DFT results

Within HSE06 hybrid DFT, a Sr_Ag center in AgAs3Rb2Se6 (P21/c, No. 14) (remark: further charges may be stable) is found to have a transition level above valence band (+1/-1) of 1.44 eV and a transition level below conduction band (+1/-1) of 0.70 eV.

Within DD-RSH-CAM, a Te_Cl center in ClGaTe (Pnnm, No. 58) is found to have a transition level above valence band (+2/+1) of 0.40 eV, a transition level below conduction band (+2/+1) of 3.20 eV, a transition level above valence band (+1/0) of 1.32 eV, a transition level below conduction band (+1/0) of 2.28 eV, a transition level above valence band (0/-1) of 2.14 eV and a transition level below conduction band (0/-1) of 1.45 eV.

Within r2SCAN meta-GGA, a Fe_Al center in non-crystalline LaAlO3 (site-averaged) (remark: the same calculation in HSE06 failed its lab check; a learned potential made the glass) is found to have a transition level above valence band (+1/0) of 0.70 eV, a transition level above valence band (0/-1) of 2.66 eV and a transition level above valence band (-1/-2) of 3.76 eV.

A H_i center in delta-B3BiO6 was studied in HSE06 hybrid DFT, where its transition level above valence band (+1/-1) equals 4.25 eV and its transition level below conduction band (+1/-1) equals 1.13 eV.

Within HSE06 hybrid DFT, a nearest-neighbor Al_Zr–Mg_Hf pair in ordered Hf0.5Zr0.5O2 (Pc, No. 7) (chemically ordered alloy) (remark: the host may rearrange around Al_Zr–Mg_Hf(-1); Al_Zr–Mg_Hf can rearrange into a lower defect) is found to have a transition level above valence band (-1/-3) of 1.54 eV and a transition level below conduction band (-1/-3) of 4.05 eV.

A C_O center in Al4CO4 (Cmc21, No. 36) (at (0, 0.2, 0.84), Wyckoff 4a) was studied in HSE06 hybrid DFT, where its transition level above valence band (+4/+3) equals 0.48 eV, its transition level below conduction band (+4/+3) equals 4.70 eV, its transition level above valence band (+1/0) equals 1.84 eV, its transition level below conduction band (+1/0) equals 3.35 eV, its transition level above valence band (0/-1) equals 2.41 eV and its transition level below conduction band (0/-1) equals 2.78 eV.

Within HSE06 hybrid DFT, a nearest-neighbor N_i–N_i pair in monoclinic HfO2 (P21/c, No. 14) (remark: the host may rearrange around N_i–N_i(-4); N_i–N_i(-4) may not be converged; N_i–N_i(-6) can rearrange into a lower defect; N_i–N_i(-6) is lower with its parts further apart; the host may rearrange around N_i–N_i(-6); N_i–N_i(-6) may not be converged) is found to have a transition level above valence band (-4/-6) of 4.99 eV and a transition level below conduction band (-4/-6) of 0.69 eV.

Within r2SCAN with HSE06 band edges, a P_Si center in As4BeSi2Zn (I-4, No. 82) (2d site at (0, 0.5, 0.75)) is found to have a transition level above valence band (+1/0) of 1.35 eV, a transition level below conduction band (+1/0) of 0.41 eV, a transition level above valence band (0/-1) of 1.68 eV and a transition level below conduction band (0/-1) of 0.08 eV.

Within r2SCAN+rVV10 with HSE06 band edges, a V_K center in At5Br3K8 (R-3m, No. 166) (18h position, fractional coordinates 0.16, 0.84, 0.59) is found to have a transition level above valence band (0/-1) of 1.62 eV and a transition level below conduction band (0/-1) of 2.39 eV.

Within r2SCAN with HSE06 band edges, a Sn_i center in cubic BaO3Sn (Pm-3m, No. 221) (remark: further charges may be stable) is found to have a transition level above valence band (+4/+3) of 1.54 eV, a transition level above valence band (+3/+2) of 2.00 eV, a transition level below conduction band (+3/+2) of 0.51 eV, a transition level below conduction band (+2/+1) of 0.03 eV and a transition level above valence band (+1/0) of 2.50 eV.

A W_La center in alpha-La2O6W (Wyckoff site 4b, x = 0.16, y = 0.01, z = 0.51) was studied in r2SCAN with HSE06 band edges (remark: further charges may be stable), where its transition level above valence band (+3/+2) equals 3.16 eV and its transition level above valence band (+2/+1) equals 3.63 eV.

A C_O center in kieserite (MgSO4·H2O) (on the 8f position with (x, y, z) = (0.03, 0.3, 0.1)) was studied in HSE06 hybrid DFT, where its transition level above valence band (+2/+1) equals 1.82 eV, its transition level below conduction band (+2/+1) equals 5.85 eV, its transition level above valence band (+1/0) equals 2.83 eV, its transition level below conduction band (+1/0) equals 4.84 eV, its transition level above valence band (0/-1) equals 3.85 eV and its transition level below conduction band (0/-1) equals 3.82 eV.